Computed values

## PtBa₂H₄ (I4/mmm)
BEEF-vdW results
volume: 18.2 Å³/atom

## K₃NpO₄(OH)₂·2H₂O (P2₁/c)
r2SCAN meta-GGA results
electron density-of-states effective mass: 48 mₑ
effective conduction band density of states (300 K): 8.3e+21 per cm³
splitting between the lowest and second-lowest conduction bands: 0.00 eV
hole effective mass: 6.2 mₑ
valence-band density-of-states effective mass: 5.3 mₑ
hole effective density of states (Nv) at room temperature: 3e+20 per cm³

## NiY₂F₈ (C2/m)
r²SCAN+U results
spacing between the uppermost valence band and the next one of like spin: 0.00 eV

## NbCsOBrCl₃ (P1)
PET-OMAD-S (machine-learned potential) results
volume: 28.5 Å³/atom

## AlIr₂TaSr (I4̄m2)
r2SCAN meta-GGA results
plasma energy: 3.27 eV
rms Fermi velocity ⟨v_F²⟩^(1/2): 3.49 ×10⁵ m/s
resistivity–mean free path product (ρλ): 17.0 ×10⁻¹⁶ Ω m²
lowest plasma frequency ωp: 3.20 eV
largest principal plasma frequency: 3.31 eV
resistivity–mean free path product along the best axis: 16.5 ×10⁻¹⁶ Ω m²

## AgPdMgLa (R3m)
r2SCAN meta-GGA results
L* (CIELAB colour): 78
CIE a*: 3
CIE 1976 b* coordinate: 15
C* value in CIELAB color space: 15

## InPtSr₄ (C2/c)
r2SCAN meta-GGA results
volume: 37.2 Å³/atom

## Ag₅MgSr₆ (Immm)
r2SCAN meta-GGA results
absorptive part of the interband relative permittivity at 0.5 eV: 23
absorptive part of the interband relative permittivity at 0.75 eV: 12
absorptive part of the interband relative permittivity at 1 eV: 6.8
absorptive part of the interband relative permittivity at 1.25 eV: 4.1
absorptive part of the interband relative permittivity at 1.5 eV: 3.7
absorptive part of the interband relative permittivity at 2 eV: 6.9

## AgPd₅ (Cmmm)
r2SCAN meta-GGA results
average Bader charge of Pd: -0.03 e
average Bader charge of Ag: 0.16 e

## Mn₆Ra₇O₁₉ (C2/m)
r2SCAN meta-GGA results
bulk modulus K: 106 GPa

## NiMn₃P₄O₁₆ (Pm)
r²SCAN+U results
theoretical E_gap: 0.00 eV

## Mo₆NbTaTi (P312)
TM results
volume: 16.0 Å³/atom